DFT results

With r2SCAN, we obtain for HfTi2Ru2Ir (space group P-3m1) a unit-cell volume of 92.22 Å³, a number of formula units Z of 1 and a volume per atom of 15.37 Å³.

Calculations on rhombohedral AgSbTe2 with r2SCAN+rVV10 yield a cell volume (hexagonal axes) of 333.6 Å³ and a number of atoms in the cell of 12.

Calculations on C2H4N4O (space group P2_1/c) with r2SCAN+rVV10 yield a unit cell volume of 412.3 Å³ and a number of atoms in the cell of 44.

With PBEsol, we obtain for Al4CuPt (space group P4/mmm) a conventional cell volume (6 atoms) of 99.75 Å³.

Calculations on TlCaP3O9 (space group P-6c2) with r2SCAN yield a conventional cell volume (28 atoms) of 433.4 Å³.

With r2SCAN, we obtain for Li4MnFe3As4O16 (space group Pm) (remark: not the ground state) a volume of the unit cell (28 atoms) of 313.8 Å³.

With rev-vdW-DF2, we obtain for In4S2Se3Te (space group Pm) a unit-cell volume of 268.8 Å³ and a number of atoms in the cell of 10.

Calculations on In2NP (space group R3m) with PBE yield a unit cell volume (hexagonal axes) of 252.1 Å³ and a number of formula units Z of 3.

With r2SCAN+rVV10, we obtain for InBiTeSe2 (space group R3m) a unit cell volume (hexagonal axes, Z = 3) of 435.5 Å³.

Calculations on Pd2Ta5 (space group I4/mmm) with EAM (force field) yield a volume of the unit cell (14 atoms) of 245.3 Å³.

With HSE06+D3, we obtain for CFN (space group P4/nmm) a unit cell volume (Z = 2) of 108.4 Å³.

With r2SCAN, we obtain for Cu2AuY3Mg3 (space group P-62m) a unit cell volume of 196.4 Å³, a number of formula units Z of 1 and a volume per atom of 21.83 Å³.

With r2SCAN, we obtain for Eu2NaCl6 (space group P-3) a unit cell volume (Z = 1) of 212.8 Å³.

Calculations on Hf3TiO8 (space group C2/m) with r2SCAN yield a unit cell volume of 288.1 Å³ and a number of formula units Z of 2.

With r2SCAN, we obtain for Pb3PtPd2Lu3 (space group P-62m) a conventional cell volume of 196.7 Å³, a number of formula units Z of 1 and a volume per atom of 21.85 Å³.

Calculations on SrCaZn4Bi4 (space group C2/m) with SevenNet-l3i5 (machine-learned potential) yield a unit-cell volume (20 atoms) of 588.5 Å³ and a volume per atom of 29.43 Å³.

With PET-MAD-S 1.6 (machine-learned potential), we obtain for Sn4Pt (space group Ccce) a unit cell volume of 480.6 Å³ and a number of atoms in the cell of 20.

Calculations on Bi2SnPbK2 (space group P3m1) with LDA yield a unit-cell volume (6 atoms) of 217.3 Å³.

Calculations on antiperovskite Cr3GaN (space group Pm-3m) with LDA yield a cell volume (5 atoms) of 52.72 Å³.

Calculations on AlW3 (space group Pm-3n) with PBEsol yield a conventional cell volume (8 atoms) of 121.6 Å³.

With PBEsol, we obtain for Sr2RuSnO6 (space group I4/m) a unit cell volume (20 atoms) of 252.7 Å³.

Calculations on AgSr2Ge2Si (space group Fmmm) with r2SCAN yield a unit cell volume of 1189 Å³ and a number of formula units Z of 8.

With MACE-MPA-0 (machine-learned potential), we obtain for Sn5SrBa4O15 (space group P4/mmm) a unit-cell volume of 362.3 Å³, a number of atoms in the cell of 25 and a volume per atom of 14.49 Å³.

With SevenNet-0 (machine-learned potential), we obtain for Ti3LaSrLiO9 (space group P3m1) a unit-cell volume (Z = 1) of 181.7 Å³ and a volume per atom of 12.12 Å³.